Simulation summary

rutile HfO2 by DFT (PBE) => unit cell volume (6 atoms) 76.57 Å³, volume per atom 12.76 Å³
Ni3CoF8 (space group C222) by r2SCAN+U => unit cell volume 298.6 Å³, number of formula units Z 2, volume per atom 12.44 Å³
SnPb5S6 (space group C2/m, monoclinic) by DFT (PBEsol) => unit cell volume (Z = 2) 608.9 Å³, volume per atom 25.37 Å³
Ir2Y3La3 (space group P2_1/m, monoclinic) by DFT (r2SCAN) => unit cell volume 473.8 Å³, number of formula units Z 2
NiCoPd10 (space group I4/mmm, tetragonal) by DFT (r2SCAN) => unit cell volume 344.6 Å³, number of formula units Z 2, volume per atom 14.36 Å³
MgZnO2 (space group Pmc21) by MACE-MPA-0 (machine-learned potential) => unit cell volume 97.92 Å³, number of formula units Z 2
Zr2Ge2TeSe (space group P4mm, tetragonal) by DFT (r2SCAN) => unit cell volume 128.2 Å³, number of atoms in the cell 6, volume per atom 21.36 Å³
SnMn2SeS3 (space group Amm2, orthorhombic) by hybrid DFT (HSE06) => unit cell volume (14 atoms) 294.7 Å³
NbKS2 (space group P-6m2, hexagonal) by PET-MAD-S 1.6 (machine-learned potential) => unit cell volume (Z = 1) 80.59 Å³, volume per atom 20.15 Å³
Sc2CaO (space group P4/nmm, tetragonal) by DFT (r2SCAN) => unit cell volume (8 atoms) 156.0 Å³, volume per atom 19.50 Å³
Ta2Nb2Pd (space group I4/mmm) by DFT (r2SCAN) => unit cell volume 174.6 Å³, number of formula units Z 2, volume per atom 17.46 Å³
Mn15HgO4F24 (space group Cm, monoclinic) by r2SCAN+U => unit cell volume 1077 Å³, number of atoms in the cell 88, volume per atom 12.24 Å³
SnGeTeSe (space group R3m) by DFT (r2SCAN) => unit cell volume (hexagonal axes) 361.0 Å³, number of formula units Z 3
Ti3TaCo4Ga4 (space group Pmm2) by DFT (PBEsol) => unit cell volume (Z = 1) 160.4 Å³, volume per atom 13.36 Å³
TiOI (space group Pmmn, orthorhombic) by DFT (r2SCAN) => unit cell volume 133.5 Å³, number of atoms in the cell 6
CuPt-ordered In2PAs (space group R3m, rhombohedral) by DFT (PBEsol) => unit cell volume (hexagonal axes) 321.6 Å³, number of formula units Z 3
In2AuAgSe4 (space group I-4, tetragonal) by hybrid DFT (HSE06) => unit cell volume 446.9 Å³, number of atoms in the cell 16
Zn3Ba2 (space group Immm, orthorhombic) by DFT (r2SCAN) => unit cell volume 298.3 Å³, number of atoms in the cell 10
TaHfCN (space group P3m1, trigonal) by DFT (PBEsol) => unit cell volume (Z = 1) 44.79 Å³
ScHf2CN2 (space group P4/nmm) by DFT (r2SCAN) => unit cell volume (12 atoms) 141.7 Å³
Re3RbAs2 (space group C2/m, monoclinic) by DFT (PBEsol) => unit cell volume 496.3 Å³, number of atoms in the cell 24
NiAsTe (space group Pmn21) by TM => unit cell volume (Z = 2) 112.6 Å³
NiLi2Si (space group F-43m, cubic) by DFT (PBE) => unit cell volume 185.8 Å³, number of atoms in the cell 16
Ga5P3As2 (space group R3m) by DFT (PBE) => unit cell volume (hexagonal axes, 30 atoms) 658.9 Å³
Fe2Zr2Sc2SiGe3 (space group Cm, monoclinic) by DFT (PBEsol) => unit cell volume 324.1 Å³, number of atoms in the cell 20
Nb3W4 (space group Cm) by DFT (PBE) => unit cell volume (14 atoms) 235.5 Å³, volume per atom 16.82 Å³
double perovskite CuSr2TeO6 by DFT (PBEsol) => unit cell volume 249.5 Å³, number of formula units Z 2
CsK2Cu3P2 (space group R-3m) by DFT (r2SCAN) => unit cell volume (hexagonal axes, 24 atoms) 589.7 Å³
Y2MnC2 (space group C2/m) by DFT (r2SCAN) => unit cell volume (20 atoms) 327.4 Å³, volume per atom 16.37 Å³
ZnLa2O4 (space group P4_2/ncm, tetragonal) by DFT (r2SCAN) => unit cell volume 394.2 Å³, number of atoms in the cell 28, volume per atom 14.08 Å³
W2GaCuO8 (space group P2, monoclinic) by PET-MAD-S 1.6 (machine-learned potential) => unit cell volume (Z = 1) 128.4 Å³
Pb2TlCsF6 (space group R3, rhombohedral) by SevenNet-0 (machine-learned potential) => unit cell volume (hexagonal axes, Z = 3) 676.5 Å³